According to r²SCAN+rVV10, Nd2MoTe3O12 (Pnma) has an electron mass (along b) of 0.88 m_e, an electron mass (along c) of 2.5 m_e and an electron mass (along a) of 18 m_e.